DFT results

compound, symmetry, system, method, remark, substitution energy [eV]
tetragonal Nb₃B₂, P4/mbm, "germanium incorporated on the niobium sublattice (Ge_Nb) (6-fold site), 1 of 18 replaced", PBEsol, -, 3.42
HfZrPd2Cu2Al2, P-4m2, "Ga substituting for Al (site 1 of 2), 1 in 8", PBEsol, -, 0.25
Ba3PAs, Cmmm, "Ge substituting for As (4-fold site), 1 in 6", PBEsol, doubtful: it relaxed to a cell whose proportions differ from the given one's by over 8%, 1.70
monoclinic V₂NiSi₂, C2/m, "copper incorporated on the nickel sublattice (Cu_Ni), 1 of 6 replaced", HSE06, -, 1.28
monoclinic CaMoSiO₅, C2/c, "bismuth incorporated on the silicon sublattice (Bi_Si), 1 of 4 replaced", HSE06, "doubtful: the run may have ended in a false, metastable or unconverged electronic or spin state", 7.52
TeSe2, C2, "Sb substituting for Te, 1 in 8", HSE06+D3(BJ), -, -0.15
tetragonal YGa₂Sb, P4/mmm, "tin incorporated on the antimony sublattice (Sn_Sb), 1 of 8 replaced", PET-MAD-S 1.6 (machine-learned potential), -, 0.10
rhombohedral Ti₂Al₂Hf₂C₅, R3̄m, "silicon incorporated on the carbon sublattice (Si_C) (5-fold site), 1 of 15 replaced", r2SCAN, "doubtful: the cells may differ in a second way, such as a distortion that only some of them made, so their differences needn't come from the stated change", 2.11
ordered Sn₀.₅Ge₀.₅Se, -, "bromine incorporated on the selenium sublattice (Br_Se) (next to 2 Ge and 1 Sn) in a sheet, 1 of 16 replaced", PBEsol, doubtful, 0.45
hexagonal dinickel germanide, P6̄2m, "arsenic incorporated on the germanium sublattice (As_Ge) (site 1 of 2), 1 of 9 replaced", r2SCAN+rVV10+SOC, -, 0.00
Hf4AuZn3, Pmm2, "Zr substituting for Hf (next to 2 Au, 6 Hf and 5 Zn), 1 in 16", r2SCAN, -, -0.12
cubic Rh₇Pt, Fm3̄m, "palladium incorporated on the platinum sublattice (Pd_Pt), 1 of 4 replaced", optB86b-vdW, doubtful: it includes the strain energy of another functional's geometry, 0.39
cubic NbCo₄Cu, F4̄3m, "iridium incorporated on the cobalt sublattice (Ir_Co), 1 of 16 replaced", HSE06, doubtful: the cell isn't fully relaxed, -1.14
rhombohedral Na₂SiTeO₆, R3, "vanadium incorporated on the tellurium sublattice, 1 of 4 replaced", r2SCAN, doubtful: two programs disagree under PBEsol, -2.38
tetragonal Mg₅PdIn, P4/mmm, "mercury incorporated on the indium sublattice (Hg_In), 1 of 4 replaced", PBEsol, -, -0.29
A15 Cr₃Ge, -, "copper incorporated on the germanium sublattice (Cu_Ge), 1 of 8 replaced", AM05, -, 1.42